## Tb3CuSnS7 [P63], at 300 K
r2SCAN meta-GGA results
frequency ω at which the normalized cumulative κL of 100 nm grains reaches 50%: 38 cm^-1
frequency ω at which the normalized cumulative κL of 100 nm grains reaches 90%: 102 cm^-1